Computed values

At the r2SCAN level, a Mo/AlAs(001) Schottky junction shows a specific interfacial energy of 1.65 J m⁻².
At the r²SCANh level, Na2CuAs [Cmcm] (+1% [001] uniaxial strain) shows a computed energy gap of 1.35 eV.
At the r²SCAN+rVV10 level, Pd5BiSe2 [I4/mmm] shows a mean ε2 over 800–2500 nm (interband only, no Drude term) of 18.
At the HSE06 level, platinum disulphide [P63mc] shows an ion-clamped dielectric constant of 11.2, a refractive index (RI) of 3.35, a refractive index anisotropy (Δn) of 1.193, a below-bandgap Fresnel reflectance of 0.292 and an electronic polarizability αe of 10.7 Å³ per formula unit.